| Crystal | Space group | Functional | Remark | Net magnetic moment [μB per formula unit] |
|---|---|---|---|---|
| rhombohedral UHf₂Mo₂ | No. 166 | DFT (PBE) | - | 0.23 |
| trigonal Mn₂GeI₆ | No. 162 | TASK | other calculations of this phase find no net moment | 10.00 |
| hexagonal Zr₂Ti₆Ta | No. 191 | DFT (r2SCAN) | - | 0.00 |
| monoclinic CuZnAs₂O₇ | No. 14 | r²SCAN+U | - | 0.00 |
| tetragonal LaMn₂AlGaC | No. 99 | DFT (PBEsol) | another spin order may be lower | 1.48 |
| tetragonal Ni₂CoF₆ | No. 136 | DFT (r2SCAN) | - | 0.00 |
| tetragonal Ba₂CuMoO₆ | No. 139 | hybrid DFT (HSE06) | - | 0.00 |
| tetragonal ZrNbMn | No. 107 | DFT (r2SCAN) | - | 2.44 |
| tetragonal Fe₂GaAl | No. 139 | TASK | other calculations of this phase find no net moment | 4.37 |
| cubic Ba₂NpTiS₆ | No. 225 | r²SCAN+rVV10 | - | 3.0 |
| orthorhombic Fe₂NiIrPt | No. 44 | DFT (r2SCAN) | - | 8.49 |
| monoclinic AgZnNiF₆ | No. 15 | r²SCAN+U | - | 1.00 |
| tetragonal AgHg₂AlSe₄ | No. 121 | hybrid DFT (HSE06) | - | 0.00 |
| monoclinic Na₂Be₃Al₂F₁₄ | No. 11 | r²SCAN+rVV10 | - | 0.00 |
| tetragonal LiLuS₂ | No. 141 | DFT (r2SCAN) | - | 0.00 |
| tetragonal Mn₂PCl | No. 99 | DFT (PBE) | - | 0.00 |
| YIr2Si | P63/mmc | r²SCAN+rVV10 | - | 0.00 |
| monoclinic RuCoNi | No. 12 | HISS | another spin order may be lower | 4.75 |
| tetragonal Ba₅TbTe₃ | No. 139 | DFT (r2SCAN) | 4f moments left out; the magnetic order is undecided | 0.1 |
| monoclinic ZrMoO₅ | No. 15 | r²SCANh | - | 0.00 |
| monoclinic Tl₂InNpS₄ | No. 10 | r²SCAN+rVV10 | - | 0.00 |
| Ba3CoC4 | C2/m | DFT (r2SCAN) | - | 0.00 |
| monoclinic Hg₂NbCl₇ | No. 8 | r²SCAN+rVV10 | - | 0.00 |
| monoclinic PdPtIn | No. 12 | DFT (r2SCAN) | - | 0.00 |